Calculated properties

formula	symmetry	functional	result
monoclinic Li4Al3GaO8	C2, #5	PBE	unit cell volume 350.3 Å³; number of formula units Z 2; volume per atom 10.95 Å³
trigonal LiRuWO6	P-31c, #163	r²SCAN	volume of the conventional unit cell 183.1 Å³; number of formula units Z 2; volume per atom 10.17 Å³